Simulation summary

When rhombohedral Sr3V2O8 (0001) covered by tetragonal MoO2 (101) is calculated with r2SCAN+rVV10 (remark: this method failed a lab check: work of separation), the work of separation per unit area is 1.30 J/m².